C2H6OS [P21/c] was studied in r2SCAN+rVV10, where its 3p orbital population per S atom (occupied states) equals 2.7 and its centroid of the occupied S 3p PDOS (E_VBM = 0) equals -4.49 eV.
Mg3RhCu2 [P4/mmm] was studied in DFT-r2SCAN, where its 4d orbital population per Rh atom (occupied states) equals 8.9, its barycentre of the filled part of the Rh 4d band referenced to the Fermi energy equals -2.05 eV, its 3d orbital population per Cu atom (occupied states) equals 9.9 and its barycentre of the filled part of the Cu 3d band referenced to the Fermi energy equals -3.13 eV.
Within DFT-r2SCAN, HfAgIn [Cmcm] is found to have a 5p orbital population per In atom (occupied states) of 2.5 and a barycentre of the filled part of the In 5p band referenced to the Fermi energy of -3.18 eV.
Within r2SCAN+rVV10, C7H12Cl3NO4 [P-1] is found to have a 2p orbital population per C atom (occupied states) of 2.6, a centroid of the occupied C 2p PDOS (E_VBM = 0) of -4.30 eV, a 1s orbital population per H atom (occupied states) of 0.6, a centroid of the occupied H 1s PDOS (E_VBM = 0) of -4.89 eV, a 2p orbital population per O atom (occupied states) of 4.7 and a centroid of the occupied O 2p PDOS (E_VBM = 0) of -2.92 eV.
Within r2SCAN+U, NaEuCu2F8 [I422] is found to have a 2p orbital population per F atom (occupied states) of 5.6 and a centroid of the occupied F 2p PDOS (E_VBM = 0) of -2.75 eV.
CaSnTeO6 [P-31c] was studied in DFT-r2SCAN, where its 5p orbital population per Te atom (occupied states) equals 1.2, its centroid of the occupied Te 5p PDOS (E_VBM = 0) equals -4.81 eV, its 2p orbital population per O atom (occupied states) equals 5.1 and its centroid of the occupied O 2p PDOS (E_VBM = 0) equals -1.97 eV.
Zr6ZnSn [Pm-3] was studied in DFT-r2SCAN, where its 5p orbital population per Sn atom (occupied states) equals 3.0 and its barycentre of the filled part of the Sn 5p band referenced to the Fermi energy equals -3.09 eV.
VCrGaN [P-3m1] was studied in DFT-r2SCAN, where its 4p orbital population per Ga atom (occupied states) equals 2.3, its barycentre of the filled part of the Ga 4p band referenced to the Fermi energy equals -3.75 eV, its 2p orbital population per N atom (occupied states) equals 4.1 and its barycentre of the filled part of the N 2p band referenced to the Fermi energy equals -6.12 eV.
Within r2SCAN+rVV10, monohydrocalcite (CaCO3·H2O) is found to have a 1s orbital population per H atom (occupied states) of 0.4, a centroid of the occupied H 1s PDOS (E_VBM = 0) of -7.17 eV, a 2p orbital population per C atom (occupied states) of 1.4, a centroid of the occupied C 2p PDOS (E_VBM = 0) of -5.53 eV, a 2p orbital population per O atom (occupied states) of 4.9 and a centroid of the occupied O 2p PDOS (E_VBM = 0) of -3.10 eV.
Y2ScCu4Ge2Si2 [Immm] was studied in DFT-r2SCAN, where its 4d orbital population per Y atom (occupied states) equals 2.3, its barycentre of the filled part of the Y 4d band referenced to the Fermi energy equals -2.94 eV, its 3d orbital population per Sc atom (occupied states) equals 1.9, its barycentre of the filled part of the Sc 3d band referenced to the Fermi energy equals -1.95 eV, its 3d orbital population per Cu atom (occupied states) equals 9.7 and its barycentre of the filled part of the Cu 3d band referenced to the Fermi energy equals -3.53 eV.
V4Ru5Si [P4/mmm] was studied in DFT-r2SCAN, where its 3d orbital population per V atom (occupied states) equals 3.8, its barycentre of the filled part of the V 3d band referenced to the Fermi energy equals -2.73 eV, its 4d orbital population per Ru atom (occupied states) equals 7.4, its barycentre of the filled part of the Ru 4d band referenced to the Fermi energy equals -3.56 eV, its 3p orbital population per Si atom (occupied states) equals 2.7 and its barycentre of the filled part of the Si 3p band referenced to the Fermi energy equals -5.26 eV.
Within DFT-r2SCAN, Nb2Ru5SnB2 [P4/mbm] is found to have a 5p orbital population per Sn atom (occupied states) of 2.6, a barycentre of the filled part of the Sn 5p band referenced to the Fermi energy of -4.23 eV, a 2p orbital population per B atom (occupied states) of 2.4 and a barycentre of the filled part of the B 2p band referenced to the Fermi energy of -4.46 eV.
Within r2SCAN+rVV10, PtTe2Se2 [C2/m] is found to have a 5d orbital population per Pt atom (occupied states) of 8.8, a barycentre of the filled part of the Pt 5d band referenced to the Fermi energy of -4.41 eV, a 5s orbital population per Te atom (occupied states) of 1.9, a barycentre of the filled part of the Te 5s band referenced to the Fermi energy of -11.98 eV, a 5p orbital population per Te atom (occupied states) of 3.8 and a barycentre of the filled part of the Te 5p band referenced to the Fermi energy of -3.95 eV.
Within DFT-r2SCAN, ZrPd15Sn4 [P4/mmm] is found to have a 5p orbital population per Sn atom (occupied states) of 2.4 and a barycentre of the filled part of the Sn 5p band referenced to the Fermi energy of -4.41 eV.
Within DFT-r2SCAN, Rb2CdO2 [Pbcn] is found to have a 4p orbital population per Rb atom (occupied states) of 6.0, a centroid of the occupied Rb 4p PDOS (E_VBM = 0) of -10.55 eV, a 4d orbital population per Cd atom (occupied states) of 10, a centroid of the occupied Cd 4d PDOS (E_VBM = 0) of -6.68 eV, a 2p orbital population per O atom (occupied states) of 5.3 and a centroid of the occupied O 2p PDOS (E_VBM = 0) of -1.01 eV.
Pb6WO6(BO3)2 [Cmcm] was studied in r2SCAN+rVV10, where its 6s orbital population per Pb atom (occupied states) equals 1.8, its centroid of the occupied Pb 6s PDOS (E_VBM = 0) equals -5.90 eV, its 6p orbital population per Pb atom (occupied states) equals 1.0, its centroid of the occupied Pb 6p PDOS (E_VBM = 0) equals -3.39 eV, its 5d orbital population per W atom (occupied states) equals 3.2 and its centroid of the occupied W 5d PDOS (E_VBM = 0) equals -4.90 eV.
Sr2MgPtO6 [Fm-3m] was studied in DFT-r2SCAN, where its 5d orbital population per Pt atom (occupied states) equals 7.0, its barycentre of the filled part of the Pt 5d band referenced to the Fermi energy equals -5.46 eV, its 2p orbital population per O atom (occupied states) equals 5.1 and its barycentre of the filled part of the O 2p band referenced to the Fermi energy equals -2.59 eV.
Within DFT-r2SCAN, K2BiF8 [C2/m] is found to have a 2p orbital population per F atom (occupied states) of 5.5 and a centroid of the occupied F 2p PDOS (E_VBM = 0) of -2.25 eV.
CoAlAm3S7 [P63] was studied in DFT-r2SCAN, where its 3p orbital population per S atom (occupied states) equals 4.6 and its barycentre of the filled part of the S 3p band referenced to the Fermi energy equals -3.21 eV.
AlTeS2 [R-3m] was studied in DFT-r2SCAN, where its 3p orbital population per Al atom (occupied states) equals 1.7, its 5s orbital population per Te atom (occupied states) equals 2.0, its barycentre of the filled part of the Te 5s band referenced to the Fermi energy equals -11.33 eV, its 5p orbital population per Te atom (occupied states) equals 3.8, its barycentre of the filled part of the Te 5p band referenced to the Fermi energy equals -3.22 eV and its 3p orbital population per S atom (occupied states) equals 4.6.
Within r2SCAN+rVV10, KAg2Zn2Cl7 [R32] is found to have a 3p orbital population per K atom (occupied states) of 6.0, a centroid of the occupied K 3p PDOS (E_VBM = 0) of -11.83 eV, a 4d orbital population per Ag atom (occupied states) of 9.9, a centroid of the occupied Ag 4d PDOS (E_VBM = 0) of -1.48 eV, a 3d orbital population per Zn atom (occupied states) of 10 and a centroid of the occupied Zn 3d PDOS (E_VBM = 0) of -5.49 eV.
Within r2SCAN+rVV10, Cu2HgSiTe2Se2 [C2] is found to have a 3d orbital population per Cu atom (occupied states) of 9.8, a centroid of the occupied Cu 3d PDOS (E_VBM = 0) of -2.23 eV, a 5d orbital population per Hg atom (occupied states) of 10, a centroid of the occupied Hg 5d PDOS (E_VBM = 0) of -7.45 eV, a 3p orbital population per Si atom (occupied states) of 2.4 and a 5s orbital population per Te atom (occupied states) of 1.8.
Within r2SCAN+rVV10, Cs3Cd2InBr8 [P-3m1] is found to have a 5p orbital population per In atom (occupied states) of 1.0, a 4p orbital population per Br atom (occupied states) of 5.6 and a centroid of the occupied Br 4p PDOS (E_VBM = 0) of -2.45 eV.
Ba2Pd6ZnAs [C2/m] was studied in DFT-r2SCAN, where its 4s orbital population per As atom (occupied states) equals 1.6, its barycentre of the filled part of the As 4s band referenced to the Fermi energy equals -11.84 eV, its 4p orbital population per As atom (occupied states) equals 3.8 and its barycentre of the filled part of the As 4p band referenced to the Fermi energy equals -3.86 eV.
Rb3OsO4(OH)2 [P21/m] was studied in DFT-r2SCAN, where its 4p orbital population per Rb atom (occupied states) equals 6.0, its centroid of the occupied Rb 4p PDOS (E_VBM = 0) equals -10.70 eV, its 5d orbital population per Os atom (occupied states) equals 4.8, its centroid of the occupied Os 5d PDOS (E_VBM = 0) equals -6.26 eV, its 2p orbital population per O atom (occupied states) equals 4.9 and its centroid of the occupied O 2p PDOS (E_VBM = 0) equals -3.62 eV.
Within r2SCAN+rVV10, RbCuTe [P-6m2] is found to have a 5p orbital population per Te atom (occupied states) of 5.0 and a centroid of the occupied Te 5p PDOS (E_VBM = 0) of -3.06 eV.
Within DFT-r2SCAN, Sc4RhCu2Zn [R-3m] is found to have a 3d orbital population per Sc atom (occupied states) of 1.9, a barycentre of the filled part of the Sc 3d band referenced to the Fermi energy of -1.95 eV, a 4d orbital population per Rh atom (occupied states) of 8.4, a barycentre of the filled part of the Rh 4d band referenced to the Fermi energy of -2.81 eV, a 3d orbital population per Cu atom (occupied states) of 9.7 and a barycentre of the filled part of the Cu 3d band referenced to the Fermi energy of -3.28 eV.
Mg14MnZn [P-6m2] was studied in DFT-r2SCAN, where its 3d orbital population per Mn atom (occupied states) equals 5.6, its barycentre of the filled part of the Mn 3d band referenced to the Fermi energy equals -3.53 eV, its 3d orbital population per Zn atom (occupied states) equals 10 and its barycentre of the filled part of the Zn 3d band referenced to the Fermi energy equals -7.40 eV.
La4InTe2Se [P2/m] was studied in r2SCAN+rVV10, where its 5p orbital population per In atom (occupied states) equals 2.2, its barycentre of the filled part of the In 5p band referenced to the Fermi energy equals -0.87 eV, its 5s orbital population per Te atom (occupied states) equals 1.6, its barycentre of the filled part of the Te 5s band referenced to the Fermi energy equals -12.00 eV, its 5p orbital population per Te atom (occupied states) equals 4.4 and its barycentre of the filled part of the Te 5p band referenced to the Fermi energy equals -3.71 eV.
Within r2SCAN+rVV10, HgCdPBr [Pmma] is found to have a 4p orbital population per Br atom (occupied states) of 5.7 and a centroid of the occupied Br 4p PDOS (E_VBM = 0) of -2.31 eV.
Rh3InGa2 [P4/mmm] was studied in DFT-r2SCAN, where its 4d orbital population per Rh atom (occupied states) equals 8.4, its barycentre of the filled part of the Rh 4d band referenced to the Fermi energy equals -2.75 eV, its 5s orbital population per In atom (occupied states) equals 0.9, its barycentre of the filled part of the In 5s band referenced to the Fermi energy equals -7.09 eV, its 5p orbital population per In atom (occupied states) equals 2.0 and its barycentre of the filled part of the In 5p band referenced to the Fermi energy equals -4.28 eV.
Tm6CoBi2 [P-62m] was studied in r2SCAN+rVV10, where its 5d orbital population per Tm atom (occupied states) equals 2.1, its barycentre of the filled part of the Tm 5d band referenced to the Fermi energy equals -1.77 eV, its 3d orbital population per Co atom (occupied states) equals 7.8, its barycentre of the filled part of the Co 3d band referenced to the Fermi energy equals -1.82 eV, its 6s orbital population per Bi atom (occupied states) equals 1.6 and its barycentre of the filled part of the Bi 6s band referenced to the Fermi energy equals -11.51 eV.